First-principles data

When monoclinic PdPt$_{2}$Zn$_{2}$O$_{8}$ (palladium platinum zinc oxide) (space group C2, no. 5) is calculated with MACE-MPA-0 (machine-learned potential), the volume of the conventional unit cell (Z = 2) is 311.4 Å³.

We ran GGA-PBEsol on Au4Pb2P3Sb (space group Cm) and found that its cell volume V (20 atoms) is 455.4 Å³.